Within r²SCAN shifted to the HSE06 gap, Ag2In2GeO6 in C2/m is found to have a calculated onset above band gap of 1.51 eV, an onset of direct absorption at 10 per μm of 4.55 eV, a direct absorption at 589 nm of 0.00 per μm and an efficiency of an ideal solar cell 0.5 μm thick by direct absorption of 1.2 %.
Within r²SCAN+rVV10, EuO(NO3) in Aem2 is found to have a volume of 12.4 Å³ per atom.
UPt6Sn in P4/mmm was studied in r²SCAN, where its volume equals 17.1 Å³ per atom.
BiAlBr6 in P-1 was studied in r²SCAN+rVV10 (remark: without LO-TO splitting), where its top optical phonon equals 426 cm⁻¹.
Within r²SCAN, Ca2SnGe2 in P4/mbm is found to have a resistivity at 300 K of 39.0 μΩ cm.
Within HSE06, a randomly substituted solid solution of LaSc0.125In0.875O3 in Pnma is found to have a calculated band gap of 4.65 eV.
Rb2Sc(IO3)6 in R-3 was studied in r²SCAN, where its calculated band gap with spin-orbit coupling equals 0.00 eV.
The (110) surface of Rb in Im-3m (ending in Rb over Rb) was studied in r²SCAN, where its tensile surface stress averaged over directions equals 0.0 N/m.
TaPd5Au2 in I4/mmm was studied in r²SCAN, where its mean interband ε2 from 800 to 2500 nm equals 34.
Within r²SCAN, RaCoCm2S5 in I4/mcm is found to have an energy above hull of 12 meV/atom, a cohesive energy of 5.08 eV/atom, a density of 7.50 g/cm³, a net moment of 0.00 μB per formula unit and a formation energy with spin-orbit coupling of -1.893 eV/atom.
Electrons in TeSe4 in Cc was studied in r²SCAN+SOC (remark: The undoped crystal's own electrons and holes change the coefficient by 10 μV/K or more up to 10¹⁸ per cm³ at 600 K and up to 10¹⁹ at 900 K, and the second set's often at heavier doping and lower temperature too. Those values, of which some even have their sign reversed, hang on the gap, and on giving electrons and holes the same relaxation time. r2SCAN usually makes a gap too narrow. HSE06 gives these bands a gap of 1.09 eV), where its Seebeck coefficient at 300 K (doping 1e+18 per cm³) equals -602 μV/K, its Seebeck coefficient at 300 K (doping 1e+19 per cm³) equals -404 μV/K, its Seebeck coefficient at 300 K (doping 1e+20 per cm³) equals -213 μV/K and its Seebeck coefficient at 300 K (doping 1e+21 per cm³) equals -66 μV/K.
Within r²SCAN, RbNH2SO3 in Pbca is found to have a hole mass (along c) of 7.2 m_e, a hole mass (along a) of 8.6 m_e and a hole mass (along b) of 11 m_e.
A substitutional F impurity at the O site (next to 3 Na, 2 Ni and 1 Pb) in Na2NiPbO4 in P2/m (6.25% F) was studied in HSE06, where its calculated widest gap near the Fermi level equals 0.874 eV, its calculated gap between filled and empty levels equals 0.403 eV, its net spin moment of the cell equals 9 μB and its largest spin moment on one atom equals 1.748 μB.
KLaFe(CN)6 in P-31c was studied in r²SCAN shifted to the HSE06 gap, where its onset of direct absorption at 1 per μm equals 5.21 eV, its calculated onset above band gap equals 0.05 eV, its onset of direct absorption at 10 per μm equals 5.32 eV, its direct absorption at 589 nm equals 0.00 per μm and its efficiency of an ideal solar cell 0.5 μm thick by direct absorption equals 0.0 %.
CsLi2BS3 in Pnma was studied in HSE06, where its electronic permittivity equals 3.37, its refractive index equals 1.83, its birefringence equals 0.107, its reflectance below the gap equals 0.087 and its electronic polarisability equals 17.0 Å³ per formula unit.
Within r²SCAN+rVV10, ZnGaSnSb3 in Imm2 (at 300 K) is found to have a lattice thermal conductivity (a) of 14 W/(m K), a lattice thermal conductivity (b) of 14 W/(m K) and a lattice thermal conductivity (c) of 8.9 W/(m K).